Computed values

Task: estimate the SCAN+rVV10 result for Mg$_4$IrPtIn$_2$ [P$\bar{6}$m2].
Answer: DOS within ~0.2 eV of E$_F$ 0.480 states/eV per atom

Task: estimate the r²SCAN result for ZrCoNiZn [F222] (-3% biaxial strain in the (110) plane).
Answer: DOS within ~0.2 eV of E$_F$ 0.597 states/eV per atom, average v$_F$ 3.751 10⁵ m/s, strain energy E$_s$ 13.55 meV/atom and mean in-plane stress σ$_∥$ (positive = tensile) -4.421 GPa

Task: estimate the PBEsol+SOC result for PuGaSn [P6/mmm].
Answer: DOS within ~0.2 eV of E$_F$ 1.979 states/eV per atom, maximum site-projected spin moment 4.897 μB and highest atom-resolved orbital moment m$_L$ in absolute value 2.308 μB

Task: estimate the GGA-PBEsol result for V$_2$GaC [R3m].
Answer: DOS within ~0.2 eV of E$_F$ 0.518 states/eV per atom, average v$_F$ 3.264 10⁵ m/s, G$_{VRH}$ 136.5 GPa, VRH-averaged elastic modulus E 330.2 GPa, elastic tensor component C$_{11}$ 367.1 GPa and elastic tensor component C$_{12}$ 82.86 GPa